Simulation summary

Formula  Space group  Method  Remark  Result
CsCu2ScBr6  P-1  r2SCAN+rVV10  -  net moment per formula unit 0.00 μB
Ti2CuAl3  R-3m, rhombohedral  PBEsol  -  net moment 0.31 μB per formula unit
InTi2RuO5  C2/m, monoclinic  r2SCAN+U  -  net magnetic moment per formula unit 0.00 μB
rhombohedral AgBiSe2  R-3m  r2SCAN  -  net moment 0.00 μB/formula unit
CoPt4  I4/mmm  PBEsol  -  total magnetic moment 2.77 μB per formula unit
Sr2TaNb4O9  P4/mmm  r2SCAN  -  magnetic moment per formula unit 0.00 μB
Fe3Ir4Ni2Si3  P-3m1, trigonal  WC  another spin order may be lower  net moment 10.36 μB per formula unit
LiFe6Ge4  R-3m, rhombohedral  PBEsol  doubtful; other calculations of this phase find no net moment  magnetic moment 10.68 μB per formula unit
MgMn2O4  I41/a  r2SCAN0  not the ground state  magnetic moment per formula unit 8.00 μB
ScZr2N3  P-3m1, trigonal  r2SCAN  -  total spin moment per formula unit 0.00 μB
RbBaNiH6  F-43m, cubic  r2SCAN  -  magnetic moment 0.00 μB per formula unit
LiSr(CO3)F  P-6, hexagonal  r2SCAN  -  total magnetic moment 0.00 μB per formula unit